DFT results

Compound; Symmetry; System; Theory; Remark; Result
Ti₃Mo₅; Amm2; -; PET-OMat-S (machine-learned potential); -; lowest optical-branch frequency at the BZ center (negative for an imaginary mode) 126.6 cm⁻¹
InPbIO₆; P312; -; PBEsol; -; "lowest optical-branch frequency at the BZ center (negative for an imaginary mode) 74.70 cm⁻¹; ⟨ε∞⟩ 4.817; n_avg (long-wavelength limit, mean over directions) 2.195"
Ba₂Pd₃Bi₃; Immm; -; PET-OMat-S (machine-learned potential); -; lowest optical-branch frequency at the BZ center (negative for an imaginary mode) -35.87 cm⁻¹
Fe₃Pt₃Sb₂As; P-6; cell parameters taken from Fe₃Ni₃Sb₂As; PBEsol; -; lowest optical-branch frequency at the BZ center (negative for an imaginary mode) -79.75 cm⁻¹
FeCo₆Pt₇; C2/m; -; PET-OMat-S (machine-learned potential); -; lowest optical-branch frequency at the BZ center (negative for an imaginary mode) 59.41 cm⁻¹
ordered In₀.₄Al₀.₆P₀.₂As₀.₈; I-4m2; -; r2SCAN; -; "lowest optical-branch frequency at the BZ center (negative for an imaginary mode) 50.75 cm⁻¹; ⟨ε∞⟩ 9.259; n_avg (long-wavelength limit, mean over directions) 3.043"
TaNb₂Cr₂Mo; Cmmm; -; HSE06; -; lowest optical-branch frequency at the BZ center (negative for an imaginary mode) 77.20 cm⁻¹
ilmenite-type NiTiO₃; -; -0.5% uniaxial deformation along [0001]; rigid-ion Morse (force field); not the ground state; lowest optical-branch frequency at the BZ center (negative for an imaginary mode) 164.6 cm⁻¹
CdO; Fm-3m; -2.4% [001] uniaxial strain, lateral dimensions fixed; PBEsol; -; lowest optical-branch frequency at the BZ center (negative for an imaginary mode) 249.2 cm⁻¹
Pd2InAl; P4/mmm; -; PBEsol; -; "lowest optical-branch frequency at the BZ center (negative for an imaginary mode) 89.19 cm⁻¹; e-ph resistivity at 300 K (I ∥ ab) 8.730 μΩ·cm; phonon-limited electrical resistivity ρc at 300 K 9.693 μΩ·cm; λep 0.389; conduction-electron mean free path at 300 K 11.85 nm"
ordered In₀.₅Ga₀.₅P; P3m1; -; PBEsol; -; "lowest optical-branch frequency at the BZ center (negative for an imaginary mode) 59.81 cm⁻¹; κl,avg (300 K) 42.48 W/m·K; basal-plane (⊥ c) lattice thermal conductivity at T = 300 K 43.82 W/m·K; κph ∥ c at 300 K 39.78 W/m·K; isotopically pure lattice thermal conductivity κ_pure at 300 K, averaged over x, y and z 43.66 W/m·K"
AuSn₂; R-3m; [11-20]–[0001] shear strain: +2.25%; SOGGA; -; lowest optical-branch frequency at the BZ center (negative for an imaginary mode) 102.9 cm⁻¹
FrNa₂AsS₄; I-42m; -; r2SCAN; -; "lowest optical-branch frequency at the BZ center (negative for an imaginary mode) 41.84 cm⁻¹; ⟨ε∞⟩ 3.566; n_avg (long-wavelength limit, mean over directions) 1.888; extraordinary minus ordinary refractive index 0.020"
Li6YLuAs4; C2/m; +2% biaxial strain in the (100) plane; HSE06; -; lowest optical-branch frequency at the BZ center (negative for an imaginary mode) 80.81 cm⁻¹
HfTeSe; C2/m; -; rVV10; -; lowest optical-branch frequency at the BZ center (negative for an imaginary mode) 52.33 cm⁻¹
EuY₂O₄I; P4/mmm; -; MACE-MPA-0 (machine-learned potential); -; lowest optical-branch frequency at the BZ center (negative for an imaginary mode) -29.21 cm⁻¹
MnFe₂Ga; Fm-3m; cell parameters taken from MnFe₂Si; HSE06; doubtful; lowest optical-branch frequency at the BZ center (negative for an imaginary mode) -345.4 cm⁻¹
Rb₂CaThO₄; P2/m; (010)-plane biaxial strain: +2.4%; PBEsol; -; "lowest optical-branch frequency at the BZ center (negative for an imaginary mode) 36.93 cm⁻¹; ⟨ε∞⟩ 3.584; n_avg (long-wavelength limit, mean over directions) 1.893"
ZrTi3Zn4; P4mm; -; PET-MAD-S 1.6 (machine-learned potential); -; lowest optical-branch frequency at the BZ center (negative for an imaginary mode) 79.58 cm⁻¹
Ba₂TlTaO₆; Fm-3m; -; HSE06; -; lowest optical-branch frequency at the BZ center (negative for an imaginary mode) -88.31 cm⁻¹
Hg₂Zn₄SeTe₅; P3m1; -; PET-OMAD-S (machine-learned potential); -; lowest optical-branch frequency at the BZ center (negative for an imaginary mode) 15.16 cm⁻¹
Hf3TiC2N2; Pmm2; -; MACE-MPA-0 (machine-learned potential); -; lowest optical-branch frequency at the BZ center (negative for an imaginary mode) 110.5 cm⁻¹
Hf₂ZrAl₃; Cmmm; cell parameters taken from Hf₂ZrIn₃; PBEsol; -; lowest optical-branch frequency at the BZ center (negative for an imaginary mode) 106.9 cm⁻¹
ordered Sc₂Hf₀.₅Ti₀.₅Ir₃; C2/m; (100)-plane biaxial strain: -1%; PET-OMat-S (machine-learned potential); -; lowest optical-branch frequency at the BZ center (negative for an imaginary mode) 65.55 cm⁻¹
WPd₃Cu₂; P4/mmm; -; EAM (force field); doubtful: it relaxed to a cell whose proportions differ from the given one's by over 8%; lowest optical-branch frequency at the BZ center (negative for an imaginary mode) 60.69 cm⁻¹
PtSiS; Pca2₁; under 15 GPa pressure; PBEsol; -; "lowest optical-branch frequency at the BZ center (negative for an imaginary mode) 123.7 cm⁻¹; ⟨ε∞⟩ 14.21; n_avg (long-wavelength limit, mean over directions) 3.770"
Tl₆Si₅; R-3c; -; PBEsol; -; lowest optical-branch frequency at the BZ center (negative for an imaginary mode) 20.18 cm⁻¹
MoTaC₂; P3m1; -; MACE-MPA-0 (machine-learned potential); -; lowest optical-branch frequency at the BZ center (negative for an imaginary mode) 78.36 cm⁻¹
BaLaCuO4; I4mm; +1% biaxial strain in the (001) plane; PBEsol; -; lowest optical-branch frequency at the BZ center (negative for an imaginary mode) 90.38 cm⁻¹
CaInGe; C2/m; -; PBEsol; -; "lowest optical-branch frequency at the BZ center (negative for an imaginary mode) 65.80 cm⁻¹; λep 0.500; conduction-electron mean free path at 300 K 6.661 nm"
Cd₂SnO₄; Pbam; [001]–[010] shear strain: +1.2%; PBEsol; -; lowest optical-branch frequency at the BZ center (negative for an imaginary mode) 73.79 cm⁻¹
IrPtSn₄; P4/mmm; (001)-plane biaxial strain: -0.8%; PBEsol; -; lowest optical-branch frequency at the BZ center (negative for an imaginary mode) 87.55 cm⁻¹